Within RPA@r2SCAN, WN [P63/mmc] is found to have a formation enthalpy of -0.05 eV atom⁻¹. Experimentally, WN (phase not stated) has a formation enthalpy of -24 kJ/mol.

Within GGA-PBEsol, Zn6S3Se2Te [P3m1, no. 156] is found to have a mean atomic volume of 21.6 A^3/atom.

Zn4InAlO7 [P63/mmc] was studied in HSE03, where its calculated direct gap Eg,dir equals 2.743 eV.

half-Heusler TiPtSn [F-43m, no. 216] was studied in r²SCAN (remark: signs depend on the cell's orientation), where its electronic term of the EO tensor element r41 equals -0.56 pm/V.